r2SCAN+rVV10 gives Sr6SbP2Cl3 (C2/m) an E_above_hull of 57 meV atom⁻¹, a cohesive energy E_c of 4.04 eV per atom, a calculated density of 3.62 g cm⁻³ and a spin-orbit-corrected formation energy per atom of -1.917 eV per atom.

DFT-r2SCAN predicts that HfMn (Pm-3m) has a formation enthalpy of -0.01 eV per atom.

BLYP predicts that MnNb2O6 (Pbcn) (remark: in its own antiferromagnetic order) has a total magnetic moment per atom of 0.00 μB per atom.

DFT-r2SCAN gives Al5PtNiLa (Imm2) an average QTAIM charge of La of 1.50 e, an average QTAIM charge of Ni of -3.52 e, an average QTAIM charge of Pt of -4.29 e and an average QTAIM charge of Al of 1.26 e.

r2SCAN+rVV10 predicts that Nb4CuTe2Se6 (C2/m) has an occupation n_5p per Te atom of 4.1, a centre of gravity of the occupied Te 5p states with respect to the Fermi energy of -2.61 eV, an occupation n_4p per Se atom of 4.4 and a centre of gravity of the occupied Se 4p states with respect to the Fermi energy of -3.47 eV.

DFT-r2SCAN predicts that HfCeN2 (R-3m) (remark: the magnetic order is undecided) has a maximum local moment m_max of 0.31 μB, a saturation magnetisation μ_0M_s of 0.00 T, a magnitude of the spin polarisation of the Fermi-level density of states of 0.00 % and an energy change from FM to the most stable non-FM ordering of -3 meV per magnetic atom.

r2SCAN+rVV10 gives the (20-1) surface plane of BaSe2 (C2/c) (Se-terminated, with Ba beneath) an outward displacement of the outermost Se atoms relative to the slab centre of -0.41 Å.

r2SCAN+rVV10 predicts that amorphous C36Si64 (2.368 g/cm3) (remark: a learned potential made the glass; this method failed its lab check; its conductivities tend to be low) has a vibrational thermal conductivity at 100 K in the Allen–Feldman model of 0.383 W/m·K, a vibrational thermal conductivity at 150 K in the Allen–Feldman model of 0.568 W/m·K, a vibrational thermal conductivity at 200 K in the Allen–Feldman model of 0.689 W/m·K, a vibrational thermal conductivity at 250 K in the Allen–Feldman model of 0.767 W/m·K, a vibrational thermal conductivity at 400 K in the Allen–Feldman model of 0.882 W/m·K and a vibrational thermal conductivity at 500 K in the Allen–Feldman model of 0.915 W/m·K.

r2SCAN+rVV10 gives Ga2CaSb2 (R-3m) a bulk modulus B of 50 GPa.

r2SCAN+U gives V2TiO4 (Fd-3m) a modulus of rigidity (G) of 67.7 GPa and a Young's modulus of 181 GPa.

DFT-r2SCAN predicts that Ga3Sn4 (C2/m) has a distance between nearest gallium atoms of 2.65 Å and a shortest Ga–Sn bond length of 2.85 Å.

r2SCAN with HSE06 band edges predicts that Ga on Ge's site in Ge(SeO3)2 (Pa-3) has a transition level ε(0/-) measured from the VBM of 1.17 eV and a transition level ε(0/-) measured down from the CBM of 3.93 eV.

HSEsol gives the (100) surface plane of Zn2Mg2Sr (I4/mmm) (d_slab = 6.6 Å) (remark: doubtful: it includes the strain energy of another functional's geometry) a surface energy of 0.79 J/m2.

DD-RSH-CAM gives a F-site vacancy in In2CaF8 (C2/m) (Wyck. 4i, x/a = 0.19, y/b = 0, z/c = 0.81) a transition level ε(+/0) measured from the VBM of 8.76 eV, a transition level ε(+/0) measured down from the CBM of 2.32 eV, a transition level ε(0/-) measured from the VBM of 8.95 eV and a transition level ε(0/-) measured down from the CBM of 2.13 eV.

DFT-r2SCAN predicts that MgPr2Ge2 (P4/mbm) has a formation enthalpy of -0.85 eV per atom.

r2SCAN+U predicts that Rh2CoO4 (Fd-3m) has a bulk modulus B of 201 GPa.

r2SCAN+SOC predicts that Mn3V3Se8 (R-3m) has a MAE/V of 0.36 MJ/m³, a magnetic anisotropy energy (MAE) of 0.11 meV per magnetic atom, a μ₀H_K of 1.2 T, a magnetic hardness parameter √(K/(μ₀M_s²)) of 0.89, a theoretical maximum energy product of 115 kJ/m³ and a magnetic polarization J (spin only) of 0.76 T.

DFT-HSE06 gives PbZrCa2O6 (P2_1/c) (in the unit cell of Sr2ZrPbO6) a calculated bandgap of 3.27 eV.

r2SCAN+rVV10 predicts that K3AlBr6 (Cmc21) has a shortest Al–Br bond length of 2.30 Å and a shortest K–Br bond length of 3.12 Å.

DFT-r2SCAN gives CuSb3(PO4)6 (R3) an occupation n_3d per Cu atom of 8.8, a DOS-weighted average of E − E_VBM over occupied Cu 3d states of -3.22 eV, an occupation n_5s per Sb atom of 0.6, a DOS-weighted average of E − E_VBM over occupied Sb 5s states of -10.44 eV, an occupation n_5p per Sb atom of 1.1 and a DOS-weighted average of E − E_VBM over occupied Sb 5p states of -7.06 eV.

r2SCAN+U+rVV10 gives K2Cu(SeO4)2·6H2O Tutton's salt a formation enthalpy of -1.17 eV per atom.

DFT-r2SCAN predicts that Pt4Rh3V2 (C2/m) has an electric field gradient V_zz at V of 0.83 ×10²¹ V/m², an EFG asymmetry parameter η at the V site of 0.97, a V quadrupolar coupling constant C_Q (absolute value) of 1.04 MHz and a maximum vanadium nuclear quadrupole resonance (NQR) frequency of 0.201 MHz.

DFT-r2SCAN predicts that ScZr3 (Pmm2) has a mean interband ε″ (800–2500 nm) of 44.

DFT-r2SCAN gives a neutral Y-site vacancy in CuYSb2 (P4/nmm) (Y-rich limit) a defect formation energy of 3.86 eV.